| formula | space group | system | method | remark | result |
|---|---|---|---|---|---|
| (010) monoclinic Er2Si2O7 surface | C2/m | outermost layer Er, subsurface 2 O | r2SCAN meta-GGA | 4f levels left out | filled surface states above valence top 0.35 eV; empty surface states below conduction bottom 0.73 eV; tensile surface stress averaged over directions 0.6 N/m |
| monoclinic TiWMo2Se4Te4 | Cm | - | r2SCAN+D3(BJ) | - | mean distance from W to its 6 nearest neighbours 2.633 Å; mean distance from Ti to its 6 nearest neighbours 2.654 Å |
| cubic Pd3In | Pm-3m | +2% uniaxial deformation along [001], cell otherwise fixed | r2SCAN meta-GGA | without LO-TO splitting | highest zone-center phonon 187 cm⁻¹ |
| Yb4As3 | I-43d | neutral Yb vacancy, 28-atom cell | r2SCAN meta-GGA | - | mean outward shift of the defect site's first shell of neighbours -0.043 Å; largest shift of a host atom 0.400 Å |
| (10-10) hexagonal Sc2Fe3Si surface | P63/mmc | 12.7 Å thick layer | r2SCAN meta-GGA | doubtful | work function 3.6 eV |
| triclinic C19H21NO3 | P1 | - | r2SCAN+rVV10 | - | electrons per atom (filled shells, N 2p) 3.4; band centre from the valence band top (filled shells, N 2p) -5.12 eV |
| Mg3IrO6 | Ia-3 | - | HSE06 hybrid DFT | - | largest atomic moment 1.26 μB; magnetisation 0.00 T; lead of parallel spins over the best other order -37 meV per magnetic atom |
| cubic Cs2NaTbCl6 | Fm-3m | CB electrons | HSE06 hybrid DFT | - | Seebeck coefficient at 300 K (doping 1e+18 per cm³) -646 μV/K; Seebeck coefficient at 300 K (doping 1e+19 per cm³) -448 μV/K; Seebeck coefficient at 300 K (doping 1e+20 per cm³) -255 μV/K; Seebeck coefficient at 300 K (doping 1e+21 per cm³) -100 μV/K |
| monoclinic Sr4CrMoO8 | C2/m | - | r2SCAN+U | - | vibrational free energy (50 K) 57 meV/atom; vibrational free energy (100 K) 55 meV/atom; vibrational free energy (200 K) 44 meV/atom; vibrational free energy (298 K) 25 meV/atom; vibrational free energy (600 K) -73 meV/atom; vibrational free energy (1000 K) -259 meV/atom |
| orthorhombic HfAu | Pmma | - | r2SCAN+SOC | - | formation energy -0.5 eV per atom |
| tetragonal SrAcNiO4 | I4mm | - | r2SCAN+U | - | site moments (Ni) 1.22 μB |
| trigonal KMgCoH6 | P312 | - | r2SCAN meta-GGA | - | field gradient Vzz (K) -2.50 ×10²¹ V/m²; field gradient's asymmetry (K) 0.00; quadrupole coupling size (K) 3.64 MHz; highest NQR line (K) 1.82 MHz; field gradient Vzz (Mg) 3.03 ×10²¹ V/m²; field gradient's asymmetry (Mg) 0.00 |
| RhPd2Pt2 | C2/m | - | r2SCAN meta-GGA | - | states at Fermi level with spin-orbit coupling 1.24 per eV per atom |
| cubic IrSbTe | P213 | - | r2SCAN meta-GGA | - | isochoric specific heat at 298 K 0.161 J/(g K) |
| trigonal La2O3(0001) covered by BaAl2O4(0001) | - | - | r2SCAN+rVV10 with HSE06 band edges | - | valence offset (film less substrate) -0.989 eV; conduction offset (film less substrate) -0.629 eV |
| orthorhombic Li3BS3 | Pnma | P dopant on a S site (P_S), on the 4c site with fractional coordinates (0.3, 0.25, 0.16) | r2SCAN with HSE06 band edges | - | emission width at 300 K (hole capture at charge -1) 0.52 eV |
| orthorhombic NpI3Cl | Cmcm | - | r2SCAN+rVV10 | - | mean Bader charge (Np) 1.98 e; mean Bader charge (I) -0.47 e; mean Bader charge (Cl) -0.57 e |
| monoclinic C6H4AgNO2 | P21/c | - | r2SCAN+rVV10 | - | bulk modulus 30 GPa |
| orthorhombic La12Ni6O25 | C222 | - | r2SCAN+U | - | elastic constant (C11) 185 GPa; elastic constant (C12) 109 GPa; elastic constant (C13) 125 GPa; elastic constant (C22) 242 GPa; elastic constant (C23) 111 GPa; elastic constant (C33) 213 GPa |
| tetragonal VCo5Ga2 | I4/mmm | - | r2SCAN meta-GGA | - | interband ε2 (3 eV) 18; interband ε2 (5 eV) 7.3 |
| rhombohedral Pt2AuGe4 | R-3m | - | r2SCAN meta-GGA | - | states at the Fermi level per eV per atom of its element (Pt 5d) 0.19; states at the Fermi level per eV per atom of its element (Au 5d) 0.14; states at the Fermi level per eV per atom of its element (Ge 4s) 0.080; states at the Fermi level per eV per atom of its element (Ge 4p) 0.31 |
| orthorhombic Y2Ni | Pnma | spin-orbit: if heavy | r2SCAN with the coupling to phonons | - | Sommerfeld coefficient γ in r2SCAN, with any correction for spin-orbit coupling 12.48 mJ/(mol K²) |
| Hf3AlC2 MAX phase | P63/mmc | neutral Al vacancy (V_Al), Al-rich limit | r2SCAN meta-GGA | - | formation energy 2.9 eV |
| TiNbRu | I4mm | - | DFT (PBEsol) | - | bulk modulus 209 GPa |